DFT results

According to DFT (r2SCAN), HfTaN3 in #148 has a cell volume V (hexagonal axes) of 361.2 Å³ and a number of formula units Z of 6. According to DFT (PBEsol), Pt6GeSi2 in #65 has a cell volume V of 564.6 Å³ and a number of formula units Z of 4. At the DFT (r2SCAN) level, MgSc2HfO6 in R3 shows a cell volume V (hexagonal axes) of 347.3 Å³, a number of atoms in the cell of 30 and a volume per atom of 11.58 Å³. According to DFT (r2SCAN), NbFeP in #216 has a cell volume V (Z = 4) of 168.8 Å³. At the PET-OMat-S (machine-learned potential) level, MnZn6 in Cmmm shows a cell volume V of 214.6 Å³, a number of atoms in the cell of 14 and a volume per atom of 15.33 Å³. According to HISS, V5Mo in #65 (remark: doubtful: it relaxed to a cell whose proportions differ from the given one's by over 8%) has a cell volume V of 160.3 Å³ and a number of atoms in the cell of 12. According to DFT (r2SCAN), Ho4Ge5Si2 in P2/m has a cell volume V of 224.5 Å³ and a number of atoms in the cell of 11. According to DFT-LDA, CrC2 in P6/mmm (remark: not the ground state; doubtful: it relaxed to a cell whose proportions differ from the given one's by over 8%) has a cell volume V (Z = 1) of 22.99 Å³. According to DFT (r2SCAN), VMoSi4 in #12 has a cell volume V of 155.6 Å³ and a number of atoms in the cell of 12. At the PET-OMat-S (machine-learned potential) level, ordered GaP0.5As0.5 in #160 shows a cell volume V (hexagonal axes) of 535.2 Å³, a number of atoms in the cell of 24 and a volume per atom of 22.30 Å³. According to r²SCAN+rVV10, Ge5Se4S in C2/m has a cell volume V of 935.6 Å³ and a number of formula units Z of 4. According to DFT (PBEsol), Lu4S3O4 in #38 has a cell volume V (22 atoms) of 342.9 Å³. At the DFT (r2SCAN) level, Ca2PaN3 in C2/c shows a cell volume V of 737.8 Å³ and a number of formula units Z of 8. At the DFT (r2SCAN) level, ordered Mg0.25Cd0.75S0.625Se0.375 in #156 shows a cell volume V (16 atoms) of 415.8 Å³. According to DFT (r2SCAN), CoNi3Al4 in Im-3m has a cell volume V of 187.7 Å³, a number of atoms in the cell of 16 and a volume per atom of 11.73 Å³. According to DFT-LDA, La2RhNiB2N2 in #115 has a cell volume V of 103.1 Å³ and a number of formula units Z of 1.